With PET-OMat-S (machine-learned potential), we obtain for MnNi7 (space group I4/mmm) a cell volume of 176.5 Å³ and a number of formula units Z of 2.
With HSEsol, we obtain for Ti5Co6Cu (space group Immm) a cell volume (24 atoms) of 287.8 Å³ and a volume per atom of 11.99 Å³.